Simulation summary

cesium tantalum selenide (Cs3TaSe4) in Pnma, orthorhombic by r2SCAN+rVV10 -> C_V,m at 50 K 120.8 J/(mol K), C_V,m at 100 K 161.6 J/(mol K), C_V,m at 200 K 186.4 J/(mol K), C_V,m at 298 K 192.8 J/(mol K), C_V,m at 600 K 197.6 J/(mol K), C_V,m at 1000 K 199.2 J/(mol K)
Ba4RhCu in P2/m by r2SCAN+rVV10 -> E_hull 73 meV per atom, cohesive energy 3.22 eV/atom, DOS at E_F 0.51 per eV per atom, band-structure Sommerfeld coefficient γ_band 7.26 mJ/(mol K²), density ρ 4.56 g/cm³
Li2CaSiO4 in I-42m, tetragonal by r2SCAN+rVV10, harmonic -> ω_upper/ω_lower of the lowest phonon gap (r2SCAN, 1 if none) 1.3, r2SCAN-calculated energy of zero-point motion 83.9 meV per atom, S_vib(298 K, r2SCAN) 115.2 J/(mol K)
indium tin vanadium fluoride (InSnVF6) in P1, triclinic by r2SCAN+U+rVV10 -> vibrational entropy at 50 K 43.2 J/(mol K), vibrational entropy at 100 K 104.4 J/(mol K), vibrational entropy at 200 K 206.1 J/(mol K), vibrational entropy at 298 K 279.9 J/(mol K), vibrational entropy at 600 K 425.7 J/(mol K), vibrational entropy at 1000 K 538.2 J/(mol K)